{"compound": "Sc3PdN", "space_group": "Pm-3m", "method": "DFT (r2SCAN)", "total magnetic moment per atom [Bohr magnetons per atom]": 0.26}
{"compound": "Rb2KZn2F7", "space_group": "I4/mmm", "method": "hybrid DFT (HSE06)", "calculated band gap [eV]": 6.61}
{"compound": "La6Ir3Ga", "space_group": "P21/m", "method": "DFT (r2SCAN)", "zz component of the Ga electric-field-gradient tensor in its principal axis system [×10²¹ V/m²]": 5.29, "ηQ(Ga)": 0.95, "magnitude of the Ga quadrupole coupling constant [MHz]": 21.9, "highest NQR transition frequency for Ga [MHz]": 12.5}
{"compound": "Ba3SrSn4O12", "space_group": "Pmmm", "method": "DFT (r2SCAN)", "density ρ [g/cc]": 6.94, "decomposition energy (negative if stable) [meV/atom]": 10, "cohesive energy per atom [eV atom⁻¹]": 5.18}
{"compound": "gadolinium titanate", "space_group": "C2/m", "system": "(010) surface, outermost layer Gd, subsurface 2 O, from the bulk band edges", "method": "DFT (r2SCAN)", "surface IP [eV]": 5.68}
{"compound": "R-3m BaNiF6(11-20) on R-3m CuInO2(01-12)", "method": "r²SCAN+rVV10", "W_sep [J/m²]": 1.29, "closest atomic contact across the interface [Å]": 2.00, "interface dipole [eV]": 2.31}
{"compound": "Ag2InGaS4", "space_group": "I-4", "system": "conduction electrons", "method": "r²SCAN + SOC", "S (300 K, doping 1e+18 cm⁻³) [μV K⁻¹]": -264, "S (300 K, doping 1e+19 cm⁻³) [μV K⁻¹]": -101, "S (300 K, doping 1e+20 cm⁻³) [μV K⁻¹]": -28}
{"compound": "Sr3Ir4Ga2", "space_group": "C2/m", "method": "DFT (r2SCAN)", "DOS at the Fermi level (SOC included) [per eV per atom]": 0.36}
{"compound": "Ba2PtSb2", "space_group": "C2/m", "method": "r²SCAN+rVV10", "modulus of rigidity [GPa]": 23.1, "E-modulus [GPa]": 59.3, "Poisson ratio": 0.28, "density ρ [g/cc]": 7.12, "bulk modulus [GPa]": 45.3, "A^U": 0.24}
{"compound": "BaBeTh2N4", "space_group": "Cmcm", "method": "DFT (r2SCAN)", "energy above hull (E_hull) [meV/atom]": 7, "cohesive energy per atom [eV atom⁻¹]": 6.12, "density ρ [g/cc]": 8.31, "E_form (SOC) [eV atom⁻¹]": -1.515}
{"compound": "Y2MgVO6", "space_group": "P21/c", "method": "r²SCAN+U shifted to the HSE06 gap", "direct-transition absorption onset at α = 1 × 10⁴ cm⁻¹ [eV]": 3.07, "calculated offset of the absorption onset above the band gap [eV]": 0.09, "direct-transition absorption onset at α = 10 × 10⁴ cm⁻¹ [eV]": 4.71, "direct optical absorption coefficient α at λ = 589 nm [per μm]": 0.00, "photovoltaic efficiency limit of a 0.5 μm film from direct optical transitions [%]": 2.1}
{"compound": "GaP(100) (F-43m)/ZnGeP2(100) (I-42d) stack, fit 3", "method": "r²SCAN+rVV10", "minimum atom–atom separation across the interface [Å]": 2.30}